Calculations on Hf2SnO6 in No. 71 with PBE yield a unit cell volume of 199.0 Å³ and a number of formula units Z of 2. With r2SCANh, we obtain for NaAg7Ga8O16 in No. 1 a unit cell volume of 431.7 Å³ and a number of atoms in the cell of 32. With optB88-vdW, we obtain for Y2CS in No. 166 a unit cell volume (hexagonal axes) of 226.8 Å³, a number of formula units Z of 3 and a volume per atom of 18.90 Å³. With PBEsol, we obtain for P2S5 in Fdd2 a unit cell volume of 1374 Å³ and a number of atoms in the cell of 56. With r²SCAN, we obtain for La3Zr2N4 in No. 164 a unit cell volume (Z = 1) of 156.1 Å³. With r²SCAN, we obtain for WRe4Al in No. 216 a unit cell volume (24 atoms) of 377.8 Å³. With HSE06, we obtain for YBiO3 in No. 161 a unit cell volume (hexagonal axes, Z = 6) of 490.5 Å³. With r²SCAN, we obtain for Na2HgBrCl3 in No. 38 a unit cell volume (14 atoms) of 364.6 Å³. Calculations on monoclinic barium bismuth oxide in No. 12 with MACE-MPA-0 (machine-learned potential) yield a unit cell volume of 343.8 Å³ and a number of formula units Z of 4. With PBEsol, we obtain for Zr3Co2NiSi3 in No. 156 a unit cell volume of 145.5 Å³, a number of atoms in the cell of 9 and a volume per atom of 16.17 Å³. Calculations on 3C-carborundum in No. 216 with HSE06+D3 yield a unit cell volume of 80.48 Å³ and a number of atoms in the cell of 8. With r2SCAN+D4, we obtain for GaN (gallium mononitride) in No. 194 a unit cell volume (4 atoms) of 44.29 Å³ and a volume per atom of 11.07 Å³. With r2SCAN+U, we obtain for CrRu(BO3)2 in No. 148 a unit cell volume (hexagonal axes) of 267.9 Å³ and a number of atoms in the cell of 30. With PET-OMAD-S+D3(BJ) (machine-learned potential), we obtain for In2GaAsSb2 in Imm2 a unit cell volume (12 atoms) of 350.6 Å³. Calculations on BaFe2Al3 in No. 63 with r²SCAN yield a unit cell volume of 468.2 Å³, a number of formula units Z of 4 and a volume per atom of 19.51 Å³. With r²SCAN, we obtain for LaSc2N in No. 166 a unit cell volume (hexagonal axes) of 248.8 Å³ and a number of formula units Z of 3.